First-principles data

[HSE06+SOC] monoclinic GaZnAgSe3 (Cm), conduction electrons: Seebeck coefficient at 900 K (doping 1e+18 per cm³) = -380 μV/K, Seebeck coefficient at 900 K (doping 1e+19 per cm³) = -195 μV/K, Seebeck coefficient at 900 K (doping 1e+20 per cm³) = -74 μV/K
[r2SCAN+U] Ni3Cr2Ti(PO4)6 (R3): volume = 12 Å³/atom
[DFT-r2SCAN] TiVCAs (P-6m2): volume = 12 Å³/atom
[LAK] cubic Sn4Cr (Im-3m), on the lattice of CrAl4: net magnetic moment = 0.4 μB/atom
[r2SCAN+rVV10] orthorhombic PbCaK2Sb2 (Ibam): nearest neighbours (Ca–Sb) = 3.14 Å, nearest neighbours (Pb–Sb) = 3.23 Å, nearest neighbours (K–Sb) = 3.56 Å
[DFT-r2SCAN] tetragonal ZnCo2 (I4/mmm): magnetisation = 1.10 T, spin polarisation at Fermi level = -43 %
[r2SCAN+rVV10] alpha-NiMoO4 (C2/m), H substituting for O (site 5 of 5), 1 in 16: net spin moment of the cell = 7 μB, largest spin moment on one atom = 1.647 μB
[DFT-r2SCAN] tetragonal InNbHf2 (P4/mmm), (001) surface, Hf-terminated, with Nb beneath: work function = 3.2 eV